Calculated properties

- orthorhombic FeNiSi (Pnma, No. 62), double counting: fixed, bands: r2scan, kelvin: 600: r2SCAN+DMFT at 600 K with a fixed double counting magnetic-ion share of the DMFT DOS at the gap edge where that share is smaller (0 if gapless or if a wide band sets the gap) 0.00 %
- cubic MoMn (Pm-3m, No. 221), j: 1.0, double counting: fixed, bands: r2scan, kelvin: 600: r2SCAN+DMFT at 600 K with J = 1 eV and a fixed double counting magnetic-ion share of the DMFT DOS at the gap edge where that share is smaller (0 if gapless or if a wide band sets the gap) 0.00 %
- ZrTiCr2Ge2 (P21/m), double counting: fixed, bands: pbesol, kelvin: 600: PBEsol+DMFT at 600 K with a fixed double counting magnetic-ion share of the DMFT DOS at the gap edge where that share is smaller (0 if gapless or if a wide band sets the gap) 0.00 %
- MgCoGe2O6 (C2/c): PBEsol+DMFT at 600 K magnetic-ion share of the DMFT DOS at the gap edge where that share is smaller (0 if gapless or if a wide band sets the gap) 6 %